Calculated properties

Compound, Space group, System, lab value, Method, Remark, Result
Eu5Re2O12, "C2/m, No. 12", -, -, r2SCAN, -, electronic density of states N(E_F) with SO coupling 0.71 per eV per atom
ferroelectric orthorhombic HfO2, -, complex formed by Si replacing Hf and Mg replacing Hf (Si_Hf–Mg_Hf), -, HSE06, the host may rearrange around Mg_Hf–Si_Hf(0), metastable (0/−) level relative to the valence band maximum 2.18 eV; metastable (0/−) level's depth below the conduction band minimum 3.91 eV
Fr2K4Zn2O5, "C2/m, No. 12", -, -, r2SCAN, -, effective electron mass at 4° to the [10−1] direction 0.33 m_e; b-axis electron effective mass 0.39 m_e; effective electron mass at 4° to the [101] direction 0.45 m_e
RbSnF3, "Pnma, No. 62", (112) surface plane, -, r2SCAN, -, surface energy 0.22 J/m^2
zinc-blende AlP, "F-43m, No. 216", under biaxial strain of -0.5% in the (110) plane, unstrained AlP (F-43m): smallest direct gap = 3.6 eV (298 K), OFR2, -, computed minimum direct band gap 3.471 eV
CaTaNb2O8, "Cmmm, No. 65", -, -, r2SCAN, -, formation energy per atom -3.02 eV atom⁻¹
CuCd2InS4, I-42m, "(101) surface, ending in half a plane of Cu over S", -, r2SCAN, -, surface energy 0.52 J/m^2
KSn(CO3)(PO4), "P21, No. 4", -, -, r2SCAN, -, per-atom electron population of the occupied C(2p) states 1.4; occupied C 2p band centre relative to the VBM -5.17 eV; per-atom electron population of the occupied P(3p) states 1.1; occupied P 3p band centre relative to the VBM -5.66 eV; per-atom electron population of the occupied O(2p) states 4.9; occupied O 2p band centre relative to the VBM -3.05 eV
α-In(IO3)3, -, T/K = 300, -, r2SCAN, -, upper cut-off frequency enclosing 50% of the integrated spectral thermal conductivity κ(ω) for 100 nm grains 32 cm^-1; upper cut-off frequency enclosing 90% of the integrated spectral thermal conductivity κ(ω) for 100 nm grains 163 cm^-1
Co4Fe3Ni, "P-6m2, No. 187", -, -, PBEsol, doubtful, electronic density of states near the Fermi level (within about 0.4 eV) 1.461 states/eV per atom; spin polarization near the Fermi level -23.53 %
Sc4Pd5Pt, C2/m, -, -, r2SCAN, -, unscreened plasma frequency 3.80 eV; r.m.s. Fermi speed 4.35 ×10⁵ m/s; electrical resistivity times electron MFP 16.1 ×10⁻¹⁶ Ω m²; lowest plasma frequency ω_p 3.29 eV; largest intraband plasma frequency 4.08 eV; resistivity × MFP along the best axis 14.3 ×10⁻¹⁶ Ω m²
NiAuO2, "R-3m, No. 166", -, -, r2SCAN+U, -, magnitude of the O quadrupole coupling constant 3.83 MHz; O NQR frequency ν_NQR (highest line) 1.15 MHz